Task: estimate the mTASK result for RbAgF2 (rubidium silver fluoride) (R-3m) (remark: doubtful).
Answer: directional harmonic mean hole mass ⟨1/m_h*⟩⁻¹ 5.114 m_0

Task: estimate the r2SCAN result for CdHg2Zn3S6 (cadmium mercury zinc sulfide) (Pmm2).
Answer: directional harmonic mean hole mass ⟨1/m_h*⟩⁻¹ 0.334 m_0

Task: estimate the HSE06 result for CsZn2I5 (C2) (remark: doubtful).
Answer: directional harmonic mean hole mass ⟨1/m_h*⟩⁻¹ 1.212 m_0

Task: estimate the PBEsol result for Sr2Hf3S8 (strontium hafnium sulfide) (C2/m) (remark: doubtful).
Answer: directional harmonic mean hole mass ⟨1/m_h*⟩⁻¹ 0.807 m_0

Q: What does LDA give for Sr2Ca2Sb2Se (I4/mmm)?
A: The directional harmonic mean hole mass ⟨1/m_h*⟩⁻¹ is 0.262 m_0.

Task: estimate the PBEsol result for K2PdS2 (Cmc21) (remark: doubtful).
Answer: directional harmonic mean hole mass ⟨1/m_h*⟩⁻¹ 1.450 m_0

Q: What does mTASK give for InB4N5 (Imm2)?
A: The directional harmonic mean hole mass ⟨1/m_h*⟩⁻¹ is 0.998 m_0 and the optical transition energy (median) is 11.87 eV.

Task: estimate the r²SCAN+D3(BJ) result for MgGa2Te4 (magnesium gallium telluride) (R-3m).
Answer: directional harmonic mean hole mass ⟨1/m_h*⟩⁻¹ 0.930 m_0

Q: What does r2SCAN give for LuHOSe (P2_1/m) (remark: doubtful)?
A: The directional harmonic mean hole mass ⟨1/m_h*⟩⁻¹ is 0.765 m_0.

Task: estimate the HLE16 result for Mg3Se2Te (Imm2) (remark: doubtful).
Answer: directional harmonic mean hole mass ⟨1/m_h*⟩⁻¹ 0.992 m_0

Task: estimate the r²SCAN+D3(BJ) result for C8H14O4 (P1) (at 2 GPa) (remark: doubtful).
Answer: directional harmonic mean hole mass ⟨1/m_h*⟩⁻¹ 2.861 m_0

Task: estimate the MVS result for Ba2CaGeTe4 (P2/m) (remark: doubtful).
Answer: directional harmonic mean hole mass ⟨1/m_h*⟩⁻¹ 0.532 m_0

Q: What does AM05 give for Ba3S2Se (P-3m1)?
A: The directional harmonic mean hole mass ⟨1/m_h*⟩⁻¹ is 0.534 m_0.

Q: What does r²SCAN+D3(BJ) give for Cs2HgTe2 (cesium mercury telluride) (I4/mmm)?
A: The directional harmonic mean hole mass ⟨1/m_h*⟩⁻¹ is 0.925 m_0 and the optical transition energy (median) is 4.907 eV.

Q: What does HSE06 give for lithium metathioborate (LiBS2) (I-42d)?
A: The directional harmonic mean hole mass ⟨1/m_h*⟩⁻¹ is 0.472 m_0.

Q: What does HSE06+D3 give for C2N2Te2 (P212121) (at 4 GPa) (remark: doubtful: two programs disagree under rev-vdW-DF2)?
A: The directional harmonic mean hole mass ⟨1/m_h*⟩⁻¹ is 1.967 m_0.